First-principles data

r2SCAN predicts that FeB-type HfSi [Pnma] (at 7.5 GPa) has a longest distance from Si to its first shell of neighbours of 2.835 Å and a change in volume of -4.236 %.